Simulation summary

HISS predicts that Cu2InAlSeS3 (P1) has a unit cell volume of 165.0 Å³ and a number of formula units Z of 1.
r2SCAN+rVV10 predicts that MgHg2Se3 (Imm2) has a cell volume V of 335.0 Å³ and a number of atoms in the cell of 12.
GGA-PBEsol predicts that tetragonal BeHgPb2As4 (I-42m, No. 121) has a unit-cell volume (Z = 2) of 416.5 Å³.
EAM (force field) predicts that orthorhombic TiTaNi (Fmmm, No. 69) has a volume of the conventional unit cell (24 atoms) of 367.8 Å³.
GGA-PBE gives tetragonal KAlF4 (I-4m2, No. 119) a cell volume V (Z = 2) of 199.7 Å³.
HSE06 hybrid DFT predicts that double perovskite Ba2ScNbO6 (Fm-3m, No. 225) has a unit cell volume (40 atoms) of 554.0 Å³.
GGA-PBEsol predicts that SrSc3Zn2 (P4/mmm) has a unit cell volume (Z = 1) of 138.4 Å³.
HSE06 hybrid DFT predicts that Li5Au3Ti4O12 (C2/m) has a volume of the conventional unit cell (Z = 2) of 503.5 Å³.